Task: estimate the r²SCAN result for MnAuSe2 (space group P63/mmc) (remark: the magnetic order is undecided).
Answer: magnetic moment 1.00 μ_B/atom